## tetragonal FeTiTaO₆ in P4₂nm, start: r²SCAN
G0W0@r²SCAN results
QP gap Eg from r2SCAN-based G0W0: 3.14 eV
minimum direct quasiparticle gap within a single spin channel (G_0W_0, r²SCAN starting point): 3.16 eV
spin splitting of the conduction band edge (r2SCAN+G0W0): 0.00 eV
energy separation between the spin-up and spin-down valence band maxima in single-shot GW starting from r2SCAN: 0.00 eV

## RbFeSiO4 in P31c, start: r²SCAN
G0W0@r²SCAN results
QP gap Eg from r2SCAN-based G0W0: 5.25 eV
minimum direct quasiparticle gap within a single spin channel (G_0W_0, r²SCAN starting point): 5.26 eV
spin splitting of the conduction band edge (r2SCAN+G0W0): 0.00 eV
energy separation between the spin-up and spin-down valence band maxima in single-shot GW starting from r2SCAN: 0.00 eV